First-principles data

Q: What does r²SCAN give for Sr2ZnO2Br2 [No. 12]?
A: The conventional cell volume is 307.6 Å³, the number of formula units Z is 2 and the volume per atom is 21.97 Å³.

Task: estimate the HISS+SOC result for NaCuInGaTe4 [No. 82].
Answer: volume of the unit cell (Z = 2) 512.5 Å³ and volume per atom 32.03 Å³

Task: estimate the WC result for InN [F-43m].
Answer: unit-cell volume (Z = 4) 127.2 Å³

Task: estimate the r²SCAN result for FePt2Co6 [No. 12].
Answer: volume of the unit cell (18 atoms) 218.1 Å³